DFT results

According to G₀W₀@r2SCAN, calcium metaniobate (Fm-3m, no. 225) has a calculated G₀W₀ quasiparticle band gap of 3.00 eV.
According to r2SCAN meta-GGA, Pt2CrAl (P4/mmm) has a D(E_F) with spin-orbit interaction of 0.22 per eV per atom and an E_coh (SOC) of 5.06 eV atom⁻¹.